{"formula": "Cs4PbGe3Br12", "sg": "Im-3m", "xc": "r²SCAN+rVV10", "ΔE_f [eV/atom]": -1.28}
{"formula": "tetragonal EuOBr", "sg": "P4/nmm, no. 129", "xc": "r²SCAN+rVV10", "volume scaling exponent of the magnetic moment": 0.01, "bulk modulus [GPa]": 24.2}
{"formula": "(001) triclinic DyCuW2O8 surface", "sg": "P-1, no. 2", "case": "half a layer of Cu termination above O", "xc": "r2SCAN meta-GGA", "remark": "4f levels left out", "calculated band gap at the surface [eV]": 1.32}
{"formula": "Sc3Co7Ga2", "sg": "R-3m", "xc": "r2SCAN meta-GGA", "Sc 3d partial density of states at the Fermi level per eV per Sc atom": 0.42, "Co 3d partial density of states at the Fermi level per eV per Co atom": 0.85, "Ga 4s partial density of states at the Fermi level per eV per Ga atom": 0.034, "Ga 4p partial density of states at the Fermi level per eV per Ga atom": 0.20}